Calculated properties

1. RhPdKF6 [Imma]: DFT-r2SCAN minimum Rh–F interatomic distance 1.97 Å, minimum Pd–F interatomic distance 2.13 Å, minimum K–F interatomic distance 2.70 Å
2. ordered Ba0.5Sr2.5Bi2 [C2/m]: r²SCAN+rVV10 minimum Sr–Bi interatomic distance 3.31 Å, minimum Ba–Bi interatomic distance 3.54 Å
3. PaFe2BiO8 [I-4m2]: r²SCAN+U minimum Fe–O interatomic distance 1.85 Å, minimum Bi–O interatomic distance 2.15 Å, minimum Pa–O interatomic distance 2.17 Å
4. Au5Pd6Cr [P2/m]: DFT-r2SCAN minimum Cr–Pd interatomic distance 2.77 Å, minimum Pd–Au interatomic distance 2.78 Å
5. Mg2GeSe4 [I-42m]: r²SCAN+rVV10 minimum Ge–Se interatomic distance 2.36 Å, minimum Mg–Se interatomic distance 2.57 Å
6. Ru2Ni7La3 [R-3m]: DFT-r2SCAN shortest Ni–Ni distance 2.51 Å, minimum Ni–Ru interatomic distance 2.52 Å, minimum La–Ni interatomic distance 2.89 Å, minimum La–Ru interatomic distance 2.91 Å
7. VCoPt [Cmcm]: DFT-r2SCAN minimum V–Co interatomic distance 2.48 Å, minimum Co–Pt interatomic distance 2.61 Å
8. Pt12CoFe3 [P4/mmm]: DFT-r2SCAN minimum Fe–Pt interatomic distance 2.72 Å, minimum Co–Pt interatomic distance 2.74 Å